zircon-type NdO$_4$V; r²SCANh; conventional cell volume: 346.6 Å³; number of formula units Z: 4
NaLiNb2O6 (R3); LDA; conventional cell volume (hexagonal axes): 330.3 Å³; number of atoms in the cell: 30; volume per atom: 11.01 Å³
tetragonal AgLi (P4/mmm, #123); PBEsol; conventional cell volume (2 atoms): 29.99 Å³
monoclinic CO$_7$Ta$_2$ (P2$_1$/c, #14); r²SCAN+rVV10; conventional cell volume (80 atoms): 1001 Å³; volume per atom: 12.51 Å³
monoclinic CoFe$_3$Ni$_4$ (Pm, #6); PET-OMat-S (machine-learned potential); conventional cell volume: 84.68 Å³; number of atoms in the cell: 8
orthorhombic Ba$_3$CaO$_4$ (Amm2, #38); PBE0; conventional cell volume: 319.5 Å³; number of formula units Z: 2
orthorhombic Cs$_2$Se$_2$ (Pbam, #55); r²SCAN+rVV10; conventional cell volume: 296.2 Å³; number of atoms in the cell: 8; volume per atom: 37.03 Å³
tetragonal Ir$_2$MnSn (I4/mmm, #139); r²SCAN; conventional cell volume: 123.5 Å³; number of atoms in the cell: 8
monoclinic Pb$_2$S$_4$SnZn (Pm, #6); optB88-vdW; conventional cell volume (8 atoms): 222.4 Å³
monoclinic AlGa$_3$S$_4$ (C2, #5); HSE06; conventional cell volume: 339.0 Å³; number of formula units Z: 2
hexagonal O$_2$Ti (P6$_3$/mmc, #194); MACE-MPA-0 (machine-learned potential); conventional cell volume: 298.6 Å³; number of formula units Z: 4
monoclinic AsAuCa$_2$O$_6$ (C2/m, #12); r²SCAN; conventional cell volume (Z = 2): 244.7 Å³; volume per atom: 12.23 Å³
orthorhombic O$_6$Ti$_2$Zr (C222, #21); SevenNet-0 (machine-learned potential); conventional cell volume (Z = 2): 397.3 Å³; volume per atom: 22.07 Å³
monoclinic Cu$_2$Ni$_6$Pb$_{11}$Sn (Pm, #6); SevenNet-0 (machine-learned potential); conventional cell volume: 446.3 Å³; number of formula units Z: 1
monoclinic BiCu$_3$F$_{11}$Fr$_2$ (Cm, #8); r²SCAN+U; conventional cell volume: 596.4 Å³; number of formula units Z: 2
Ga2Te2Se (Cc); PBE; conventional cell volume: 609.4 Å³; number of formula units Z: 4
orthorhombic HTe$_3$Th$_2$ (Pnma, #62); r²SCAN; conventional cell volume: 647.8 Å³; number of formula units Z: 4
orthorhombic Gd$_2$GeMn$_2$Si$_5$ (Amm2, #38); PET-OMat-S (machine-learned potential); conventional cell volume: 337.8 Å³; number of formula units Z: 2
C8H8OS (P21/c); r²SCAN+rVV10; conventional cell volume (Z = 4): 691.9 Å³
rhombohedral Au$_6$CdSe$_6$Zr (R3, #146); PBEsol; conventional cell volume (hexagonal axes): 1017 Å³; number of formula units Z: 3
tetragonal AlAsGaN (I$\bar{4}$m2, #119); PBE; conventional cell volume: 530.9 Å³; number of atoms in the cell: 32; volume per atom: 16.59 Å³
Fe4Co5 (I4/mmm); GAM; conventional cell volume (18 atoms): 210.7 Å³; volume per atom: 11.71 Å³
tetragonal N$_2$ScY (P4/mmm, #123); PET-OMAD-S (machine-learned potential); conventional cell volume: 51.28 Å³; number of atoms in the cell: 4; volume per atom: 12.82 Å³
PbGe2F6 (C2/m); r²SCAN; conventional cell volume (Z = 2): 302.4 Å³